compound, space group, case, functional, "mean relative phonon linewidth at 300 K (BTE, HSE06, one element's mass changed) [%]", "coherence fraction κC/κL at 300 K (HSE06 phonon BTE, one element's mass changed) [%]", "relative contribution of four-phonon processes to the scattering of heat-carrying modes at 300 K, from the HSE06 Boltzmann transport equation with the atomic mass of one element modified [%]", "κL-weighted median phonon MFP at 300 K (HSE06 BTE, one element's atomic mass modified) [nm]"
NiRhTeO6, P42nm, "temperature: 300, mass of: Rh, mass: 45.0", "Boltzmann equation in the hybrid HSE06, with Rh's mass set to 45", 0.76, 1.06, 2.6, 106.1